DFT results

crystal	space group	system	method	result
phenakite (Be<sub>2</sub>SiO<sub>4</sub>)	-	temperature: 300	r2SCAN	maximum directional lattice thermal conductivity at 300 K from the Boltzmann transport equation with r2SCAN 85.03 W/m-K; direction-averaged phonon thermal conductivity of the isotopically pure crystal at 300 K from the Boltzmann transport equation with r2SCAN 63.63 W/m-K; four-phonon scattering fraction for heat-carrying modes at 300 K from the Boltzmann transport equation with r2SCAN 2.5 %; phonon MFP at 50% of cumulative κ<sub>L</sub> at 300 K from the Boltzmann transport equation with r2SCAN 171.9 nm; phononic thermal conductivity κ<sub>ph</sub> parallel to the crystallographic a axis at 300 K from the BTE at the r2SCAN level 52.11 W/m-K; lattice contribution to the thermal conductivity along b at 300 K (Boltzmann transport, r2SCAN meta-GGA) 52.11 W/m-K
C12H20N2O2S	P21	-	r2SCAN+rVV10	calculated lowest direct bandgap 4.58 eV